vdW-DF-cx run on LuHCl [#166], nanosheet, number of layers: 3 finished: cleavage energy Ecl = 0.35 J m-2
HSE06+D3 run on In₄Se₃S [#6], nanosheet, number of layers: 2 finished: cleavage energy Ecl = 0.19 J m-2